Simulation summary

Crystal  Symmetry  Theory  Result
BaRuNiO6  P312  SCAN+rVV10  volume of the conventional unit cell 123.2 Å³; number of formula units Z 1
LiTi2Al5 intermetallic  I4/mmm  r²SCAN  volume of the conventional unit cell (Z = 2) 246.6 Å³
Bi4In8Ga4O21 (bismuth indium gallium oxide)  Cm  GGA-PBEsol  volume of the conventional unit cell (Z = 2) 1046 Å³
CaZnSb2 (calcium zinc antimonide)  I4/mmm  r2SCAN+rVV10  volume of the unit cell (16 atoms) 405.4 Å³; volume per atom 25.34 Å³
KLiZnS2 (potassium lithium zinc sulfide)  I-4m2  SOGGA  volume of the unit cell 197.3 Å³; number of atoms in the cell 10
Ba3HfTiO7 (barium hafnium titanium oxide)  I4mm  r²SCAN  unit cell volume (24 atoms) 360.8 Å³; volume per atom 15.03 Å³
Cd2SnSiSb4  I-4  HSE  volume of the conventional unit cell 520.3 Å³; number of formula units Z 2; volume per atom 32.52 Å³
2H-tungsten ditelluride  -  rev-vdW-DF2  cell volume V 152.8 Å³; number of atoms in the cell 6
ceria (CeO2)  P42/mnm  GGA-PBEsol  cell volume V (6 atoms) 92.82 Å³; volume per atom 15.47 Å³
CdZnSe2 (cadmium zinc selenide)  P3m1  PET-OMat-S (machine-learned potential)  unit cell volume 106.8 Å³; number of atoms in the cell 4
purple gold (AuAl2)  -  GGA-PBE  cell volume (12 atoms) 222.6 Å³; volume per atom 18.55 Å³
PbHg5S2Te4  P3m1  r²SCAN  unit cell volume 405.2 Å³; number of formula units Z 1; volume per atom 33.76 Å³